DFT results

1. BiPbKBr6 [#163]: r2SCAN+rVV10 average volume of potassium atoms by Bader partitioning 22.3 Å3, average volume of lead atoms by Bader partitioning 25.4 Å3, average volume of bismuth atoms by Bader partitioning 22.0 Å3, average volume of bromine atoms by Bader partitioning 42.9 Å3
2. NbCs2AtBr5 [#42]: r2SCAN+rVV10 average volume of cesium atoms by Bader partitioning 37.9 Å3, average volume of niobium atoms by Bader partitioning 13.8 Å3, average volume of astatine atoms by Bader partitioning 47.3 Å3, average volume of bromine atoms by Bader partitioning 38.1 Å3
3. LiCdPO4 [Pna21]: DFT-r2SCAN average volume of lithium atoms by Bader partitioning 3.2 Å3, average volume of cadmium atoms by Bader partitioning 14.7 Å3, average volume of phosphorus atoms by Bader partitioning 2.8 Å3, average volume of oxygen atoms by Bader partitioning 15.1 Å3
4. MgAlB14 [Imma]: DFT-r2SCAN average volume of magnesium atoms by Bader partitioning 5.7 Å3, average volume of aluminum atoms by Bader partitioning 3.7 Å3, average volume of boron atoms by Bader partitioning 8.1 Å3